First-principles data

Al12O17 in Cmcm, No. 63 / r2SCAN+rVV10 / magnetic moment 0.00 μB/atom
TiSi3C4 in P3m1, +2.4% uniaxial strain along [0001], other dimensions held / DD-RSH-CAM / calculated band gap 1.46 eV
Er5Mo2O12 in C2 / HSE06 (remark: 4f levels left out) / calculated band gap 1.49 eV
Mg3Te4O11 in P-1, No. 2 / r2SCAN / distance to the next valence band 0.01 eV
CrMnIrGe in F-43m, No. 216 / r2SCAN / unscreened plasma energy of free electrons 2.51 eV / lowest plasmon 19.87 eV / sunlight absorbed by an opaque piece 52 % / daylight through a 10 nm film 24 % / mean interband ε2 from 800 to 2500 nm 17
Sr3Sc2Bi4 in C2/m, No. 12 / r2SCAN+rVV10 / mean Bader charge (Sr) 1.40 e / mean Bader charge (Sc) 1.46 e / mean Bader charge (Bi) -1.78 e
cubic bismuth pyrostannate, under biaxial strain of +2% in the (110) plane, other dimensions fixed / r2SCAN+D3(BJ) / calculated band gap 3.08 eV [experimental value: unstrained Bi2Sn2O7 (phase not stated): optical gap 2.75 eV (Tauc plot, hydrothermal powder, UV-vis diffuse reflectance)]
CuIr3 in Cmmm, +1.2% uniaxial strain along [100] / PBEsol / longest distance from Cu to its first shell of neighbours 2.689 Å / mean transverse strain -0.375 %
Zr3GaC2 in P63/mmc, No. 194 / PBEsol / calculated band gap 0.00 eV
CdMnV2O7 in C2 / r2SCAN+U / nearest neighbours (V–O) 1.69 Å / nearest neighbours (Mn–O) 2.14 Å / nearest neighbours (Cd–O) 2.22 Å
CaPt6B3 in Cm, No. 8 / r2SCAN / reflectance (450 nm) 52 % / reflectance (550 nm) 55 % / reflectance (633 nm) 60 % / reflectance (650 nm) 61 %
CdS6I2 in C2/m, No. 12 / r2SCAN+rVV10 / electron mass within layers 1.0 m_e / electron density of states mass 1.2 m_e / effective density of conduction states at 300 K 3.3e+19 per cm³ / distance to the next conduction band 0.61 eV / hole mass 3.7 m_e / hole mass within layers 2.7 m_e
YNiRu2C in P4/mmm, No. 123 / r2SCAN / interband ε2 (3 eV) 19 / interband ε2 (5 eV) 11
SrAu5Zn in I-4m2, No. 119 / r2SCAN (remark: elastically unstable) / density 13.7 g/cm³
RbLiTlBi in R3m, No. 160 / r2SCAN+rVV10 / electron mass (in the ab plane) 0.25 m_e / electron mass (along c) 0.35 m_e
TlZnP3O9 in Pbcm / r2SCAN / electrons per atom (filled shells, Tl 6s) 2.0 / band centre from the valence band top (filled shells, Tl 6s) -1.81 eV / electrons per atom (filled shells, Tl 6p) 0.4 / band centre from the valence band top (filled shells, Tl 6p) -3.10 eV / electrons per atom (filled shells, Zn 3d) 10 / band centre from the valence band top (filled shells, Zn 3d) -3.28 eV